First-principles data

1. F<sub>7</sub>Rh in No. 42: DFT-r2SCAN net spin moment 0.00 Bohr magnetons per atom
2. CoLi<sub>5</sub>Ni<sub>2</sub>Si<sub>4</sub> in No. 164: DFT-r2SCAN formation energy per atom -0.33 eV per atom
3. MoSi2-type HfPd<sub>2</sub>: rSCAN average DOS within approximately ±0.2 eV of the Fermi level 0.577 states/eV per atom, average v<sub>F</sub> 4.464 10⁵ m/s
4. L12 Pd<sub>3</sub>Ti: vdW-DF-cx average v<sub>F</sub> 2.515 10⁵ m/s
5. Sr in 4 nm of Ga19In17N36: VASP (HSE06 on PBE+U geometries) trap energy measured from the top of the valence band 0.7932 eV, log10 of the nonradiative SRH lifetime -8.99 s, internal quantum efficiency at 1000 A/cm² 9.97 %
6. dipotassium peroxide in No. 71: r2SCAN+rVV10 formation energy per atom -1.23 eV per atom; vs experiment: K2O2 (Cmce): formation enthalpy = -494.1 kJ/mol (298.15 K)
7. Hf<sub>2</sub>S<sub>6</sub>Ti in No. 12, ultrathin sheet, 2L: r2SCAN+D3(BJ) energy of cleavage 0.37 J/m^2
8. MgScGaO4 in R3m, (11-20) surface, 8.3 Å film: DFT-PBE surface electron affinity χ 2.72 eV
9. HKO<sub>6</sub>Os<sub>2</sub> in No. 9: a study of an altermagnet's splitting in HSE06 (with r2SCAN+rVV10's k-mesh correction) HSE06-calculated average altermagnetic (AM) splitting of opposite-spin bands 0.069 eV
10. Ho2CrO6 in C2/c: DFT-r2SCAN formation energy per atom -3.03 eV per atom
11. Hf<sub>3</sub>S<sub>6</sub>Sr in No. 12: DFT-PBEsol cell volume per atom 23.3 Å3/atom
12. SrMg2N2 in P-3m1, -0.8% uniaxial strain along [11-20]: DFT-PBEsol average strain perpendicular to the loading direction 0.183 %
13. AlCoCu<sub>2</sub>O<sub>4</sub> in No. 164, temperature: 300, grain: 20: Boltzmann equation in PET-MAD, on a structure that the potential relaxed and DFT didn't κ<sub>C</sub>/(κ<sub>P</sub> + κ<sub>C</sub>) at 300 K (phonon BTE, ML potential) 0.0 %, Γ<sub>4ph</sub>/Γ<sub>total</sub> of heat-carrying modes (300 K, BTE, ML potential) 6 %, phonon MFP at 50% of cumulative κ<sub>L</sub> at 300 K from the Boltzmann transport equation with an MLIP 124.7 nm, direction-averaged κ<sub>L</sub> for 20 nm grains at 300 K from the phonon BTE with an MLIP 15.51 W/(m·K)
14. CdIn in No. 123: DFT-PBEsol full-QHA α<sub>V</sub>/3 at 300 K (PBEsol) 53.1 10⁻⁶/K, magnitude ratio of negative to positive mode contributions to the CTE at 300 K (PBEsol) 0.0 %
15. D022 titanium trialuminide, +1.5% (001) biaxial strain, out-of-plane dimension fixed: SevenNet-l3i5 (machine-learned potential) minimum optical phonon frequency ω<sub>min</sub> at the Γ point (imaginary modes negative) 166.4 cm⁻¹
16. H<sub>4</sub>RuSr<sub>2</sub> in No. 123: DFT-r2SCAN net spin moment 0.00 Bohr magnetons per atom